Formula  Space group  Theory  Result
Pd₃Cu₃Al₂  Pmmm, No. 47  r²SCAN  energy above hull 48 meV/atom; cohesive energy 4.40 eV/atom; states at Fermi level 0.26 per eV per atom; unenhanced Sommerfeld coefficient 4.88 mJ/(mol K²); density 8.83 g/cm³
Y₂MgRh₃Ge₄  P-4m2, No. 115  r²SCAN  energy above hull 77 meV/atom; cohesive energy 4.97 eV/atom; states at Fermi level 0.51 per eV per atom; unenhanced Sommerfeld coefficient 12.0 mJ/(mol K²); density 7.31 g/cm³
Ba₃ScTi₂O₉  P-3m1, No. 164  r²SCAN  energy above hull 26 meV/atom; cohesive energy 6.31 eV/atom; states at Fermi level 0.34 per eV per atom; unenhanced Sommerfeld coefficient 12.0 mJ/(mol K²); density 5.76 g/cm³
Mn₂NiPd₈  C2/m, No. 12  r²SCAN  energy above hull 40 meV/atom; cohesive energy 4.23 eV/atom; states at Fermi level 0.59 per eV per atom; unenhanced Sommerfeld coefficient 15.2 mJ/(mol K²); density 10.54 g/cm³
CoNi₂Pd  P4/mmm, No. 123  PBEsol+DMFT  electronic heat capacity coefficient γ 100.80 mJ/(mol K²)
Fe₃Ni₃Zn₂C₂  Fmmm, No. 69  PBEsol+DMFT  electronic heat capacity coefficient γ 116.7 mJ/(mol K²)
Ti₅MoGa₃  P6₃/mcm, No. 193  r²SCAN  energy above hull 52 meV/atom; cohesive energy 4.61 eV/atom; states at Fermi level 0.63 per eV per atom; unenhanced Sommerfeld coefficient 13.32 mJ/(mol K²); density 6.38 g/cm³
Zr2B3  Cmcm  r²SCAN  energy above hull 28 meV/atom; cohesive energy 6.92 eV/atom; states at Fermi level 0.34 per eV per atom; unenhanced Sommerfeld coefficient 4.05 mJ/(mol K²); density 6.17 g/cm³